- Ca₅CoO₆ [#12]: r2SCAN+U lattice vibrational entropy at 50 K 8 J/(mol K), lattice vibrational entropy at 100 K 49 J/(mol K), lattice vibrational entropy at 200 K 158 J/(mol K), lattice vibrational entropy at 298 K 250 J/(mol K), lattice vibrational entropy at 600 K 440 J/(mol K), lattice vibrational entropy at 1000 K 588 J/(mol K)